Calculated properties

Task: estimate the r2SCAN result for NaTi3S6 (space group R-3, no. 148).
Answer: energy above hull 0.0 meV/atom, cohesive energy 4.87 eV/atom, states at Fermi level 0.45 per eV per atom, unenhanced Sommerfeld coefficient 10.6 mJ/(mol K²) and density 2.77 g/cm³